Simulation summary

We ran r²SCAN with HSE06 band edges on the copper vacancy in copper zinc tin sulfide [I-42m, #121] (Δμ at the growth limit of lowest defect ΔH_f) and found that its defect formation enthalpy with the Fermi energy at midgap is 0.51 eV.
We ran r²SCAN with HSE06 band edges on an aluminum-for-beryllium substitution in Be2 Ge1 P4 Sn1 [I-4, #82] (2c position, (x, y, z) = (0, 0.5, 0.25), growth chemical potentials minimizing the defect's E_form) (remark: further charges may be stable) and found that its defect formation enthalpy with the Fermi energy at midgap is 0.30 eV.
When a strontium-for-silver substitution in Ag2 Ge1 Mg1 O4 [I-4, #82] (2c site (0, 0.5, 0.25), in equilibrium with the host's decomposition products) is calculated with r²SCAN with HSE06 band edges (remark: further charges may be stable), the defect formation enthalpy with the Fermi energy at midgap is 0.66 eV.
We ran r²SCAN+rVV10 with HSE06 band edges on an interstitial hydrogen atom in Hg3 Mg1 Te4 [P-43m, #215] (Δμ at the growth limit of lowest defect ΔH_f) and found that its defect formation enthalpy with the Fermi energy at midgap is 1.47 eV.
We ran r²SCAN with HSE06 band edges on a palladium-on-bismuth antisite defect in Bi2 O6 Pd1 Zr1 [C2, #5] (Δμ at the growth limit of lowest defect ΔH_f) and found that its defect formation enthalpy with the Fermi energy at midgap is 1.03 eV.
We ran r²SCAN+rVV10 with HSE06 band edges on the sulfur vacancy in Cu1 S3 Sb1 [R-3, #148] (Δμ at the growth limit of lowest defect ΔH_f) and found that its defect formation enthalpy with the Fermi energy at midgap is 1.48 eV.
When a boron-for-silicon substitution in calcium magnesium silicide [Pnma, #62] (Δμ at the growth limit of lowest defect ΔH_f) is calculated with r²SCAN with HSE06 band edges (remark: further charges may be stable), the defect formation enthalpy with the Fermi energy at midgap is 1.67 eV.
We ran r²SCAN with HSE06 band edges on the oxygen vacancy in Al1 Na1 O4 Si1 [Pca21, #29] (Wyckoff position 4a at (0.24, 0.35, 0.4), chemical potentials most favourable to the defect) (remark: further charges may be stable) and found that its defect formation enthalpy with the Fermi energy at midgap is 1.41 eV.
When an oxygen self-interstitial in Ga1 In3 O6 [R-3, #148] (Δμ at the growth limit of lowest defect ΔH_f) is calculated with r²SCAN with HSE06 band edges, the defect formation enthalpy with the Fermi energy at midgap is 2.84 eV.
We ran r²SCAN with HSE06 band edges on a fluorine-for-oxygen substitution in HZO [P21, #4] (Wyckoff position 2a at (0.43, 0.14, 0.37), chemical potentials most favourable to the defect) and found that its defect formation enthalpy with the Fermi energy at midgap is -1.42 eV.
We ran r²SCAN with HSE06 band edges on Al vacancy in rhombohedral BiAlO3 [R3c] (in the growth that favours it most) (remark: further charges may be stable) and found that its defect formation enthalpy with the Fermi energy at midgap is 1.16 eV.
When a beryllium-for-silicon substitution in 4H-silicon carbide [P63mc, #186] (Wyckoff 2b, x = 1/3, y = 2/3, z = 0.25, at the chemical potential limit most favourable to the defect) is calculated with r²SCAN with HSE06 band edges (remark: further charges may be stable), the defect formation enthalpy with the Fermi energy at midgap is 2.63 eV.
When Ta on Ti's site in Ba2TiS4 [P21/m] (in the growth that favours it most) is calculated with r²SCAN+rVV10 with HSE06 band edges (remark: further charges may be stable), the defect formation enthalpy with the Fermi energy at midgap is 0.19 eV.
When the aluminum vacancy in Al2 Cu2 Se1 Te3 [C2, #5] (Δμ at the growth limit of lowest defect ΔH_f) is calculated with r²SCAN+rVV10 with HSE06 band edges (remark: further charges may be stable), the defect formation enthalpy with the Fermi energy at midgap is 1.24 eV.
When the antimony vacancy in half-Heusler TmPtSb (Δμ at the growth limit of lowest defect ΔH_f) is calculated with r²SCAN with HSE06 band edges, the defect formation enthalpy with the Fermi energy at midgap is 3.15 eV.
We ran r²SCAN with HSE06 band edges on interstitial H in Cu4SnP10 [R3m] (in the growth that favours it most) and found that its defect formation enthalpy with the Fermi energy at midgap is 1.19 eV.